Computed values

LiMgLaPd2 (I-4m2, tetragonal), +0.8% uniaxial strain along [100] by DFT-r2SCAN → lowest optical phonon frequency at Γ (imaginary shown as negative) 80.38 cm^-1
KPtGa6 (P4/mmm, tetragonal), (111) slab by r2SCAN+rVV10 → surface energy per unit area 1.1 J/m2